Calculated properties

Task: estimate the HSE06 result for holes in NaCl-type terbium(III) nitride.
Answer: peak τ-scaled power factor σS²/τ at 300 K 12 ×10¹⁰ W/(m K² s), peak τ-scaled power factor σS²/τ at 600 K 45 ×10¹⁰ W/(m K² s) and peak τ-scaled power factor σS²/τ at 900 K 110 ×10¹⁰ W/(m K² s)

Task: estimate the HSE06 + SOC result for electrons as charge carriers in cubic Ga$_7$AlAs$_8$ [F-43m].
Answer: maximum S²σ/τ at 300 K for abs(S) ≥ 100 μV/K 1.1 ×10¹⁰ W/(m K² s) and maximum S²σ/τ at 600 K for abs(S) ≥ 100 μV/K 27 ×10¹⁰ W/(m K² s)

Q: What does r2SCAN + SOC give for holes in ScInSe2 [R3m] (remark: The undoped crystal's own electrons and holes change the coefficient by 10 μV/K or more up to 10¹⁹ per cm³ at 300 K, up to 10¹⁹ at 600 K and up to 10²⁰ at 900 K, and the second set's often at heavier doping and lower temperature too. Those values, of which some even have their sign reversed, hang on the gap, and on giving electrons and holes the same relaxation time. r2SCAN usually makes a gap too narrow. HSE06 gives these bands a gap of 0.36 eV)?
A: The maximum S²σ/τ at 600 K for abs(S) ≥ 100 μV/K is 5.3 ×10¹⁰ W/(m K² s).

Task: estimate the HSE06 + SOC result for holes in orthorhombic Rb$_2$As$_3$ [Fmmm].
Answer: peak τ-scaled power factor σS²/τ at 300 K 3.4 ×10¹⁰ W/(m K² s), peak τ-scaled power factor σS²/τ at 600 K 8.9 ×10¹⁰ W/(m K² s) and peak τ-scaled power factor σS²/τ at 900 K 14 ×10¹⁰ W/(m K² s)